First-principles data

compound, symmetry, functional, remark, total spin moment [μB/formula unit]
rhombohedral lithium iron(III) phosphate, -, r²SCAN+U, -, 0.00
Ba5V5O14, P-3m1, r²SCAN, -, 1.00
NiAs-type chromium monotelluride, -, GGA-PBEsol, -, 3.9
cubic Mn-Fe compound MnFe7, No. 225, r²SCAN, doubtful: two programs disagree under PBEsol, 23.40
IrNi3Ag4, R3m, N12, another spin order may be lower, 0.90
triclinic BaMg15Cd8Te8Se16, No. 1, HSEsol, -, 0.00
trigonal HfVSe3Te, No. 156, rVV10, another spin order may be lower, 1.16
monoclinic Co-Fe-Ni compound Co2FeNi6, No. 12, GGA-PBEsol, another spin order may be lower, 9.78
orthorhombic Mn ferrite (MnFe2O4), No. 74, r²SCAN+U, -, 5.00
orthorhombic Zr-Ni compound Zr2Ni3, No. 43, r²SCAN, -, 0.00
monoclinic sodium manganese oxide (NaMn3O6), No. 12, HSE06, -, 8.0
rhombohedral Yb-Y-Th compound YbY2Th2, No. 166, r²SCAN, -, 0.74
cubic Ru-Rh-In compound RuRh2In, No. 225, MS-PBEl, another spin order may be lower, 3.90
orthorhombic strontium indium silicide (Sr6InSi2), No. 71, r²SCAN, -, 1.65
rhombohedral Ti-Mo-Os compound Ti3Mo3Os2, No. 155, r²SCAN, -, 0.00
rhombohedral strontium silver antimonide (SrAg4Sb2), No. 166, r²SCAN+rVV10, -, 0.00
PtRuCl6, Fdd2, r²SCAN+U, -, 0.00
hexagonal scandium chromium boride (ScCr2B6), No. 191, GGA-PBEsol, -, 1.99
VPtSSe3, P3m1, PBEsol+D3(BJ)-ATM, another spin order may be lower, 1.26
Ni3Fe, Pmmn, PW91, -, 4.64
monoclinic RbHF2·H2O, No. 7, r²SCAN, -, 0.00
FeAl, Pm-3m, optB86b-vdW, other calculations of this phase find no net moment, 0.70
tetragonal cesium bromide (Cs2Br), No. 136, r²SCAN, -, 0.62
Ti2CrNi, P4/mmm, r²SCAN, -, 0.59
tetragonal niobium vanadium cobalt antimonide (NbVCo2Sb2), No. 115, r²SCAN, another spin order may be lower, 2.00
triclinic Ca13Pb2Ti15Tc2O48, No. 1, r²SCAN, the magnetic order is undecided, 2.00
Mg3MnScN4, P21/m, r²SCAN, -, 0.00
rhombohedral nickel boride (Ni4B), No. 166, LDA, -, 0.35
wurtzite manganese(II) telluride, -, r²SCAN, -, 0.00
Nb3Cr3N, Fd-3m, r²SCAN, -, 0.67
rhombohedral bismuth nickel gallium oxide (BiNi2GaO6), No. 146, r²SCAN, other calculations of this phase find no net moment, 2.00
triclinic Sr2Sn2V4WMoO22, No. 1, r²SCAN, -, 0.00